Pt3Sn2 (Pnma); r2SCAN; volume of the conventional unit cell 374.6 Å³; number of atoms in the cell 20
Cs3RbS2 (P-4m2); r2SCAN+D3(BJ); volume of the conventional unit cell 257.4 Å³; number of atoms in the cell 6
KRhS2 (P-3m1); r2SCAN; volume of the conventional unit cell (Z = 1) 80.92 Å³; volume per atom 20.23 Å³
europium oxysulfate (C2/c); BEEF-vdW; volume of the conventional unit cell 476.3 Å³; number of atoms in the cell 36